Computed values

Compound & Space group & Method & Mean energy of the longitudinal polar phonons [meV] \\
\hline
PtTe2F & C2/m & r2SCAN+rVV10 and r2SCAN & 25 \\
half-Heusler SnCoTa & - & r²SCAN & 38 \\
indium monoselenide (InSe) & Pnnm & r2SCAN+rVV10 and r2SCAN & 22 \\
intermetallic ZrRhBi & F$\bar{4}$3m & r²SCAN & 28 \\
PbCl2-type ThS2 & Pnma & r²SCAN & 33 \\
orthorhombic yttrium indium oxide & - & r²SCAN & 53 \\
lanthanum copper aluminum sulfide La$_2$CuAlS$_5$ & Cmc2$_1$ & r²SCAN & 32 \\
Ga$_2$SiSe & I$\bar{4}$2d & r²SCAN & 27 \\
GaBiO$_2$S & P4mm & r²SCAN & 49 \\
LaCaON & P4/mmm & r²SCAN & 62 \\
3R-silver indium oxide & - & r²SCAN & 64 \\
barium thorium sulfide Ba$_2$ThS$_6$ & P4$_2$/nmc & r2SCAN+rVV10 and r2SCAN & 29 \\
WMo3Se2S6 & P3m1 & r2SCAN+rVV10 and r2SCAN & 40 \\
calcium lanthanum tantalum nitride Ca$_2$LaTaN$_4$ & Pmn2$_1$ & r²SCAN & 61 \\
CaTi2O5 & Cmcm & r²SCAN & 81 \\
Nb3TeI7 & P3m1 & r2SCAN+rVV10 and r2SCAN & 17 \\
zinc blende gallium antimonide & - & r2SCAN+rVV10 and r2SCAN & 29 \\
magnesium telluride (MgTe) & P4$_2$/mnm & r2SCAN+rVV10 and r2SCAN & 35 \\
barium gallium aluminum sulfide BaGaAlS$_4$ & P4/nbm & r2SCAN+rVV10 and r2SCAN & 33 \\
tellurium dioxide (TeO$_2$) & C2 & r²SCAN & 57 \\
lithium beryllium antimonide LiBeSb & P6$_3$mc & r²SCAN & 39 \\
calcium tin sulfide CaSn$_3$S$_4$ & Pm & r2SCAN+rVV10 and r2SCAN & 28 \\